Computed values

According to r²SCAN, Ba3BN3 [Pmma] has a unit cell volume of 295.3 Å³, a number of atoms in the cell of 14 and a volume per atom of 21.09 Å³.
At the r²SCAN level, tetragonal Be$_7$C$_2$N$_2$ [I4/mmm] shows a cell volume V of 169.2 Å³, a number of atoms in the cell of 22 and a volume per atom of 7.690 Å³.
According to HSE06, orthorhombic AsNO [I2$_1$2$_1$2$_1$] has a unit cell volume of 180.7 Å³ and a number of atoms in the cell of 12.
According to MACE-MPA-0 (machine-learned potential), orthorhombic rubidium iodate [Pmn2$_1$] has a unit cell volume (10 atoms) of 199.8 Å³.
At the PBEsol level, layered perovskite Sr$_2$MoO$_4$ shows a conventional cell volume (14 atoms) of 192.4 Å³.
According to PET-OMat-S (machine-learned potential), rhombohedral Ti$_2$AlC [R3m] has a unit cell volume (hexagonal axes) of 167.8 Å³ and a number of atoms in the cell of 12.
At the non-SCC DFTB (tight binding) level, orthorhombic silica [Cmce] shows a cell volume (Z = 16) of 790.2 Å³.
According to LDA, orthorhombic Cd$_2$HgS$_2$Te [Imm2] has a volume of the unit cell of 327.1 Å³ and a number of formula units Z of 2.
At the r²SCAN level, In3Sb2P [I-4m2] shows a cell volume of 382.3 Å³ and a number of atoms in the cell of 12.
According to r2SCAN+rVV10, orthorhombic La$_3$SiTe$_2$ [Fddd] has a conventional cell volume of 3149 Å³, a number of formula units Z of 16 and a volume per atom of 32.80 Å³.
According to PBEsol, rhombohedral Ce$_2$CdSnO$_6$ [R3] has a volume of the unit cell (hexagonal axes) of 447.4 Å³ and a number of formula units Z of 3.
According to r²SCAN, Sr2OTe [P4/nmm] has a unit-cell volume (Z = 2) of 250.1 Å³.
According to LDA, monoclinic Hf$_2$Se$_3$S [Cm] has a cell volume V of 272.4 Å³, a number of formula units Z of 2 and a volume per atom of 22.70 Å³.
According to HSE06, triclinic CaPoF$_6$ [P-1] has a unit cell volume (Z = 2) of 231.2 Å³ and a volume per atom of 14.45 Å³.
At the PBEsol level, AgGaSe2 [Fdd2] shows a unit cell volume of 777.6 Å³, a number of formula units Z of 8 and a volume per atom of 24.30 Å³.
At the r²SCAN level, tetragonal ZrNbTc$_2$ [P4/mmm] shows a cell volume of 67.12 Å³, a number of atoms in the cell of 4 and a volume per atom of 16.78 Å³.
According to MACE-MPA-0 (machine-learned potential), trigonal Ba$_3$ZrSn$_2$O$_9$ [P-3m1] has a unit cell volume (Z = 1) of 223.5 Å³.
At the r²SCAN level, PtGaAl [Cmce] shows a unit cell volume (24 atoms) of 402.7 Å³.
According to LDA+U, tetragonal LaNi$_2$Si$_2$ [I4/mmm] has a conventional cell volume of 155.7 Å³ and a number of atoms in the cell of 10.
According to r²SCAN, IrCuAl2 [Cmme] has a cell volume V of 212.6 Å³ and a number of atoms in the cell of 16.
At the HISS level, hexagonal V$_2$CO [P6$_3$/mmc] shows a cell volume V (8 atoms) of 71.42 Å³.
According to PBEsol, orthorhombic CaPd$_5$AlGa [Cmcm] has a unit cell volume of 494.8 Å³ and a number of formula units Z of 4.
According to HSE06, rhombohedral Cu$_5$Sn [R32] has a unit cell volume (hexagonal axes) of 245.3 Å³, a number of atoms in the cell of 18 and a volume per atom of 13.63 Å³.
At the r2SCAN+rVV10 level, tetragonal Cu$_3$GeSe$_4$ [I-42m] shows a unit-cell volume (Z = 2) of 332.5 Å³.